trigonal Cu2ScCaSi2 (P-3m1) by r2SCAN => imaginary dielectric function ε_2 (interband only) at 3 eV 9.9, imaginary dielectric function ε_2 (interband only) at 5 eV 8.8
La2Pd6P (R-3m) by r2SCAN => imaginary dielectric function ε_2 (interband only) at 3 eV 13, imaginary dielectric function ε_2 (interband only) at 5 eV 8.8
La4BiSb2Te (P2/m) by r²SCAN+rVV10 => imaginary dielectric function ε_2 (interband only) at 3 eV 10, imaginary dielectric function ε_2 (interband only) at 5 eV 10
orthorhombic RhNb3C (Cmcm) by r2SCAN => imaginary dielectric function ε_2 (interband only) at 0.5 eV 79, imaginary dielectric function ε_2 (interband only) at 0.75 eV 59, imaginary dielectric function ε_2 (interband only) at 1 eV 50, imaginary dielectric function ε_2 (interband only) at 1.25 eV 40, imaginary dielectric function ε_2 (interband only) at 1.5 eV 35, imaginary dielectric function ε_2 (interband only) at 2 eV 25
Cs6PdSb2 (R-3m) by r²SCAN+rVV10 => imaginary dielectric function ε_2 (interband only) at 3 eV 8.7, imaginary dielectric function ε_2 (interband only) at 5 eV 3.5
La3Rh2Ge4 (C2/m) by r2SCAN => imaginary dielectric function ε_2 (interband only) at 0.5 eV 50, imaginary dielectric function ε_2 (interband only) at 0.75 eV 33, imaginary dielectric function ε_2 (interband only) at 1 eV 26, imaginary dielectric function ε_2 (interband only) at 1.25 eV 25, imaginary dielectric function ε_2 (interband only) at 1.5 eV 19, imaginary dielectric function ε_2 (interband only) at 2 eV 13
tetragonal Sn5AgAs4 (I4/mmm) by r2SCAN => imaginary dielectric function ε_2 (interband only) at 3 eV 12, imaginary dielectric function ε_2 (interband only) at 5 eV 2.7
orthorhombic GaZr (Cmcm) by r2SCAN => imaginary dielectric function ε_2 (interband only) at 0.5 eV 24, imaginary dielectric function ε_2 (interband only) at 0.75 eV 28, imaginary dielectric function ε_2 (interband only) at 1 eV 23, imaginary dielectric function ε_2 (interband only) at 1.25 eV 20, imaginary dielectric function ε_2 (interband only) at 1.5 eV 19, imaginary dielectric function ε_2 (interband only) at 2 eV 14